With PBEsol, we obtain for Ta2Ge (I4/mmm) a ΔH_f of -0.2 eV/atom.
Calculations on InLaMg₂Si (I4mm) with SCAN (remark: doubtful: it includes the strain energy of another functional's geometry) yield a ΔH_f of -0.5 eV/atom.
With HSE06, we obtain for BiAu₃ (I4/mmm) a ΔH_f of 0.1 eV/atom.
With r2SCAN, we obtain for Nb₂ScMgN₅ (P2/m) a ΔH_f of -1.3 eV/atom.
Calculations on Pb₂Zn₂Ba₃Ge₂ (Cm) with PBEsol yield a ΔH_f of -0.5 eV/atom.
With r2SCAN, we obtain for Al₂CuNi₃Ta₂ (Pn3̄m) a ΔH_f of -0.4 eV/atom.
Calculations on Ti2CrGa5 (P4/mmm) with PBEsol yield a ΔH_f of -0.4 eV/atom.
With r2SCAN, we obtain for Ga₂PdIrBa (P4/nmm) a ΔH_f of -0.6 eV/atom.